Q: What does r2SCAN with HSE06 band edges give for an interstitial Li atom in orthorhombic CsOH·2H2O (Pca21, no. 29) (under the most favorable growth conditions for the defect) (remark: further charges may be stable)?
A: The defect formation energy with EF halfway between the VBM and CBM is 0.93 eV.

Task: estimate the r2SCAN with HSE06 band edges result for N at the O position in monoclinic lanthanum vanadium oxide LaV3O9 (P21/m, no. 11) (4f site at (0.39, 0.59, 0.56), at the chemical potential limit giving the lowest defect formation energy) (remark: further charges may be stable).
Answer: defect formation energy with EF halfway between the VBM and CBM 4.11 eV

Task: estimate the r2SCAN+rVV10 with HSE06 band edges result for the Se vacancy in triclinic silver mercury tin selenide Ag4Hg3Sn2Se9 (P1, no. 1) (1a site at x = -0.04, y = 0.34, z = 0.41, growth conditions giving the lowest defect formation energy) (remark: further charges may be stable).
Answer: defect formation energy with EF halfway between the VBM and CBM 0.21 eV

Q: What does r2SCAN+rVV10 with HSE06 band edges give for interstitial Cd in tetragonal ordered Mg0.5Cd0.5Te (P-4m2, no. 115) (under the most favorable growth conditions for the defect) (remark: further charges may be stable)?
A: The defect formation energy with EF halfway between the VBM and CBM is 1.37 eV.

Task: estimate the r2SCAN with HSE06 band edges result for Mg at the Cu position in orthorhombic yttrium copper sulfide YCuS2 (Pnma, no. 62) (under the most favorable growth conditions for the defect) (remark: further charges may be stable).
Answer: defect formation energy with EF halfway between the VBM and CBM 1.08 eV

Q: What does r2SCAN with HSE06 band edges give for the Zn vacancy in LiNbO3-type zinc metagermanate (under the most favorable growth conditions for the defect)?
A: The defect formation energy with EF halfway between the VBM and CBM is 2.61 eV.

Q: What does r2SCAN with HSE06 band edges give for Cl on O's site in CaTa2O(P4O13)(P2O7) (C2/m) (site 4i at 0.28 0 0.46, in the growth that favours it most) (remark: further charges may be stable)?
A: The defect formation energy with EF halfway between the VBM and CBM is -0.88 eV.

Task: estimate the r2SCAN with HSE06 band edges result for interstitial Li in orthorhombic lithium metagermanate (Cmc21, no. 36) (under the most favorable growth conditions for the defect) (remark: further charges may be stable).
Answer: defect formation energy with EF halfway between the VBM and CBM 0.10 eV

Q: What does r2SCAN+rVV10 with HSE06 band edges give for an As-on-Al antisite defect in tetragonal ordered AlSb0.5As0.5 (P-4m2, no. 115) (under the most favorable growth conditions for the defect)?
A: The defect formation energy with EF halfway between the VBM and CBM is 2.25 eV.

Q: What does r2SCAN+rVV10 with HSE06 band edges give for the Te vacancy in monoclinic GaCuTeSe (Cc, no. 9) (under the most favorable growth conditions for the defect) (remark: further charges may be stable)?
A: The defect formation energy with EF halfway between the VBM and CBM is 2.15 eV.

Task: estimate the r2SCAN with HSE06 band edges result for Li on Sr's site in SrSi7N10 (Pc) (in the growth that favours it most) (remark: further charges may be stable).
Answer: defect formation energy with EF halfway between the VBM and CBM 1.72 eV

Task: estimate the r2SCAN+rVV10 with HSE06 band edges result for As on P's site in Ba2GeP2 (P21/c) (site 4e at 0.24 0.1 0.67, in the growth that favours it most).
Answer: defect formation energy with EF halfway between the VBM and CBM 0.11 eV

Q: What does r2SCAN with HSE06 band edges give for F at the O position in 2H-CuYO2 (P63/mmc, no. 194) (under the most favorable growth conditions for the defect)?
A: The defect formation energy with EF halfway between the VBM and CBM is 2.32 eV.

Q: What does r2SCAN with HSE06 band edges give for the Cu vacancy in hexagonal CuDy3GeSe7 (P63, no. 173) (under the most favorable growth conditions for the defect) (remark: further charges may be stable)?
A: The defect formation energy with EF halfway between the VBM and CBM is 0.37 eV.

Q: What does r2SCAN with HSE06 band edges give for the S vacancy in tetragonal magnesium beryllium sulfide MgBeS2 (I-42d, no. 122) (under the most favorable growth conditions for the defect)?
A: The defect formation energy with EF halfway between the VBM and CBM is 1.94 eV.

Task: estimate the r2SCAN with HSE06 band edges result for Te at the Sb position in orthorhombic NiAgSbS3 (P212121, no. 19) (under the most favorable growth conditions for the defect).
Answer: defect formation energy with EF halfway between the VBM and CBM 1.32 eV